First-principles data

1. LaY2Ag3 [P-3m1]: DFT-r2SCAN unit-cell volume 151.3 Å³, number of atoms in the cell 6, volume per atom 25.21 Å³
2. Mg2HfAs [P2/m]: r2SCAN+rVV10 conventional cell volume (Z = 12) 996.0 Å³, volume per atom 20.75 Å³
3. ordered Si1.5Ge0.5C [P3m1]: PET-OMat-S (machine-learned potential) unit cell volume (6 atoms) 78.99 Å³
4. CaPtO3 [R-3]: DFT-r2SCAN conventional cell volume (hexagonal axes, Z = 6) 382.2 Å³, volume per atom 12.74 Å³